Computed values

- BaGaF5 (space group P2_1): r²SCAN shifted to the HSE06 gap static refractive index n(0) 1.50, high-frequency relative permittivity 2.26, optical constant n at 589 nm 1.51, zero-frequency electronic birefringence Δn(0) 0.004, optical birefringence at 589 nm 0.005, Abbe number Vd 100
- Ba2Rh3Ir2B4 (space group Fmmm), Ir-193 Mossbauer data: r2SCAN Ir IS vs. Ir metal 0.87 mm/s
- HfRu3Al2 (space group P4/mmm): r2SCAN unscreened Drude ħω_p 5.86 eV, smallest principal Drude plasma energy ħω_p 5.55 eV, lowest plasmon excitation energy 22.24 eV, solar absorptance of an opaque sample 46 %, T_vis of a 10 nm film 34 %, width of the hyperbolic region 0.00 eV
- Zr2Rh3Pd3 (space group Pmmm): r2SCAN PDOS(EF) of zirconium 4d orbitals per eV per atom of Zr 0.38, PDOS(EF) of rhodium 4d orbitals per eV per atom of Rh 1.02, PDOS(EF) of palladium 4d orbitals per eV per atom of Pd 0.49
- BaCo(PO4)2 (space group R-3), 600 K: r²SCAN+U median phonon MFP for thermal transport 6.0 nm, thermal-conductivity-weighted median phonon group velocity 2.8 km/s, median phonon lifetime (heat-carrying modes) 2.5 ps
- ScTi2B6 (space group P6/mmm): PBEsol K0 242 GPa
- Cs2NaMoBr6 (space group Fm-3m): r²SCAN+U+rVV10 largest magnetic moment from the spin density integrated over an atomic sphere 2.31 μ_B
- Cu2AlSi (space group Fm-3m): r²SCAN+rVV10 calculated energy gap 0.00 eV